DFT results

MgTi<sub>2</sub>O<sub>5</sub> (space group Cmcm) (absolute temperature 600 K) was studied in r²SCAN, where its lattice thermal conductivity (a) equals 3.1 W/(m K), its lattice thermal conductivity (b) equals 2.0 W/(m K) and its lattice thermal conductivity (c) equals 2.5 W/(m K).